{"compound": "Ba2TiNbO6", "space_group": "Fm-3m", "method": "rev-vdW-DF2+U", "remark": "doubtful", "density of electronic states g(E) within roughly 0.4 eV on either side of the Fermi level [states/eV per atom]": 0.212}
{"compound": "C4N5Se3", "space_group": "P-1", "system": "under biaxial strain of -2% in the (001) plane", "method": "r2SCAN+rVV10", "remark": "doubtful: the average over energy may be far from the value at the Fermi level itself, and can even change the other way", "density of electronic states g(E) within roughly 0.4 eV on either side of the Fermi level [states/eV per atom]": 0.173}
{"compound": "LaFeAl11", "space_group": "P-1", "system": "neutral Al vacancy defect (next to 12 Al, 1 Fe and 1 La), supercell size: 26 atoms", "method": "r²SCAN", "density of electronic states g(E) within roughly 0.4 eV on either side of the Fermi level [states/eV per atom]": 0.435}
{"compound": "Co2RhNi3Cd6", "space_group": "Immm", "system": "at the lattice parameters of Co2RhNi3Zn6", "method": "GGA-PBEsol", "density of electronic states g(E) within roughly 0.4 eV on either side of the Fermi level [states/eV per atom]": 0.618}
{"compound": "Ti7Ni6", "space_group": "R-3m", "method": "HSE", "density of electronic states g(E) within roughly 0.4 eV on either side of the Fermi level [states/eV per atom]": 0.879}
{"compound": "Ba2SrZn", "space_group": "P4/mmm", "system": "neutral Zn interstitial, supercell size: 32 atoms", "method": "v2-sregTM", "density of electronic states g(E) within roughly 0.4 eV on either side of the Fermi level [states/eV per atom]": 1.133}
{"compound": "W4CoCuAl10", "space_group": "P4/mmm", "system": "Re substituting for W (next to 8 Al and 4 Cu), Re doping level: 12.5%", "method": "GGA-PBEsol", "density of electronic states g(E) within roughly 0.4 eV on either side of the Fermi level [states/eV per atom]": 0.378, "spin polarization near EF [%]": -31.78, "total spin moment per cell [μB]": 2.576, "largest single-site spin moment (m_max) [μB]": 1.140}
{"compound": "Ti5Nb3CN7", "space_group": "Cm", "system": "W substituting for Nb (site 2 of 2), 1 in 6", "method": "r²SCAN", "density of electronic states g(E) within roughly 0.4 eV on either side of the Fermi level [states/eV per atom]": 0.389}